We ran LDA on Cd1 Pb2 S3 [#139] (remark: doubtful: it includes the strain energy of another functional's geometry) and found that its enthalpy of formation is -0.56 eV atom⁻¹.
We ran HSE06 on Au1 Ga2 La1 Zn1 [#119] and found that its enthalpy of formation is -0.67 eV atom⁻¹.
We ran r2SCAN+D4 on La4In5Te13 [Pbam] and found that its enthalpy of formation is -1.06 eV atom⁻¹.
We ran PBEsol on Ba1 Hg4 La2 [#71] and found that its enthalpy of formation is -0.54 eV atom⁻¹.
We ran PET-MAD-S 1.6+D3(BJ) (machine-learned potential) on In1 N4 Sc1 Y2 [#65] and found that its enthalpy of formation is -1.58 eV atom⁻¹.
We ran r2SCAN on Mn3Fe3PtNi [P4mm] and found that its enthalpy of formation is -0.09 eV atom⁻¹.
When Pd3InSn2 [Cmcm] is calculated with r2SCAN, the enthalpy of formation is -0.49 eV atom⁻¹.
When Sc6S2OSe6 [Imm2] is calculated with PBEsol, the enthalpy of formation is -1.59 eV atom⁻¹.